DFT results

At the r2SCAN+rVV10 level, La3SiTe2 [Immm] shows a hyperbolic window width of 0.00 eV and a mean interband ε″ (800–2500 nm) of 3.4.